Calculations on Li2CoO3 in C2/m with r2SCANh yield a cell volume (Z = 4) of 188.2 Å³.